Compound & Symmetry & Theory & Result \\
\hline
Y2HfAs3 & P-3m1, #164 & AM05 & unit-cell volume (Z = 1) 131.8 Å³; volume per atom 21.96 Å³ \\
Ti3Pt3Ge2Si & P3m1, #156 & SCAN+rVV10 & unit-cell volume 151.7 Å³; number of formula units Z 1 \\
KErTe2 & R-3m & r2SCAN & unit-cell volume (hexagonal axes, 12 atoms) 426.5 Å³ \\
L12 NbIr3 & - & PBEsol & unit-cell volume 58.51 Å³; number of atoms in the cell 4; volume per atom 14.63 Å³ \\
Al3PAsSb & Imm2, #44 & PBEsol & unit-cell volume 288.1 Å³; number of atoms in the cell 12 \\
Ca2HfH8 & Imm2, #44 & r2SCAN & unit-cell volume (Z = 2) 207.7 Å³ \\
PdGeSb2S6 & C2/m, #12 & r2SCAN+rVV10 & unit-cell volume (40 atoms) 1005 Å³ \\
lanthanum copper oxyselenide (LaCuOSe) & P4/nmm, #129 & r2SCAN+D4 & unit-cell volume (Z = 2) 143.3 Å³ \\
KSb & P3_221, #154 & HSE06+D3 & unit-cell volume (Z = 3) 219.3 Å³; volume per atom 36.55 Å³ \\
ScAlN2 & Pmc2_1, #26 & r2SCAN & unit-cell volume 97.12 Å³; number of formula units Z 2; volume per atom 12.14 Å³ \\
CuGa2Si2N5 & Pna2_1, #33 & r2SCAN & unit-cell volume 415.6 Å³; number of atoms in the cell 40 \\
RuNb2O7 & P2_1/c, #14 & r2SCAN+rVV10 & unit-cell volume (Z = 4) 456.0 Å³; volume per atom 11.40 Å³ \\
CsAgO2 & C2/c, #15 & r2SCAN+D3(BJ) & unit-cell volume (16 atoms) 384.7 Å³ \\
Cd2HgS2Se & Cm & r2SCAN & unit-cell volume 320.4 Å³; number of atoms in the cell 12 \\
Cu2B2SeS3 & C2, #5 & r2SCAN & unit-cell volume 235.5 Å³; number of atoms in the cell 16 \\
double perovskite barium indium niobate & - & HSE06 & unit-cell volume 568.2 Å³; number of formula units Z 4; volume per atom 14.21 Å³ \\
Ni2W4O11Te2 & I4/mmm, #139 & r2SCAN & unit-cell volume 597.7 Å³; number of atoms in the cell 38 \\
CuAl2AsSe2 & I-4m2, #119 & HSE06 & unit-cell volume 267.2 Å³; number of formula units Z 2 \\
Ti3Nb7Ge6 & P-62m, #189 & r2SCAN & unit-cell volume 269.4 Å³; number of atoms in the cell 16; volume per atom 16.84 Å³ \\
W5Mo & C2/m, #12 & PET-OMAD-S (machine-learned potential) & unit-cell volume 187.7 Å³; number of formula units Z 2 \\
lithia (Li2O) & Fm-3m, #225 & LDA & unit-cell volume 93.80 Å³; number of formula units Z 4 \\
LiYSe2 & R-3m & r2SCAN+D4 & unit-cell volume (hexagonal axes) 274.9 Å³; number of atoms in the cell 12; volume per atom 22.91 Å³ \\
Hg6SiAs2S2F6 & R3m & r2SCAN+rVV10 & unit-cell volume (hexagonal axes, Z = 3) 1002 Å³ \\
HfZr3Cu2 & P4mm, #99 & HISS & unit-cell volume 116.6 Å³; number of formula units Z 1 \\
TbCo6Ga6 & Immm, #71 & PBE & unit-cell volume 357.2 Å³; number of formula units Z 2 \\
Ag2CuSiTe4 & I-42m, #121 & MACE-MPA-0 (machine-learned potential) & unit-cell volume 477.1 Å³; number of atoms in the cell 16 \\
CsNaF2 & P4/mmm & r2SCAN+D3(BJ) & unit-cell volume (4 atoms) 87.31 Å³; volume per atom 21.83 Å³ \\
MAX-phase Ti2CGa & - & PBEsol & unit-cell volume (Z = 2) 106.7 Å³ \\
Cu2HgGeTe2Se2 & C2, #5 & r2SCAN+rVV10 & unit-cell volume 407.2 Å³; number of atoms in the cell 16 \\
Zr4AsN2S & P-6m2, #187 & PBEsol & unit-cell volume 119.6 Å³; number of atoms in the cell 8; volume per atom 14.95 Å³ \\
SnV4O12 & P-1 & r2SCAN & unit-cell volume (17 atoms) 203.8 Å³ \\
W2Mo & P-3m1, #164 & EAM (force field) & unit-cell volume (Z = 1) 47.65 Å³; volume per atom 15.88 Å³ \\